Calculated properties

Calculations on R-3m KLaO2(0001) on R3m Sb2TeSe2(0001) with r2SCAN+rVV10 yield an ideal work of separation of 0.31 J/m^2, a closest atomic contact across the interface of 3.54 angstrom and an interface dipole potential of -2.24 eV.

With r2SCAN+rVV10, we obtain for P6₃/mmc MoTe₂ (0001)/R3̄m CdCN₂ (112̄0) an ideal work of separation of 0.41 J/m^2, a closest atomic contact across the interface of 3.13 angstrom and an interface dipole potential of -0.29 eV.

With r2SCAN+rVV10, we obtain for P6₃/mmc Ti₃AlC₂ (0001)/Cmcm BaPd (010) an ideal work of separation of 1.78 J/m^2, a closest atomic contact across the interface of 2.46 angstrom and a Φ(film) − Φ(substrate) of 2.66 eV.

Calculations on Zn(0001) on Al-ended Ti2AlC(0001) (211 MAX structure) with r2SCAN+rVV10 yield an ideal work of separation of 1.73 J/m^2, a θc of 0 ° and an equilibrium interfacial distance d0 of 2.29 angstrom.

With r2SCAN+rVV10, we obtain for Fm3̄m Cu (100)/I4/mmm Ca₄Bi₂O (001) (remark: this method failed a lab check: work of separation) an ideal work of separation of 1.27 J/m^2.

Calculations on P4/nmm LiOH (001)/Pnna GeAsSe (001) with r2SCAN+rVV10 yield an ideal work of separation of 0.258 J/m^2, a closest atomic contact across the interface of 2.76 angstrom and an interface dipole potential of -0.624 eV.

With r2SCAN+rVV10, we obtain for P6/mmm SrAg₅ (0001)/F4̄3m BAs (111)B (remark: this method failed a lab check: work of separation) an ideal work of separation of 1.70 J/m^2.

With r2SCAN+rVV10, we obtain for Cc Cu₂SiS₃ (010)/P4̄m2 InGaSb₂ (112) [zincblende (110)], coincidence cell 2 an ideal work of separation of 0.459 J/m^2, a closest atomic contact across the interface of 2.44 angstrom and an interface dipole potential of 0.674 eV.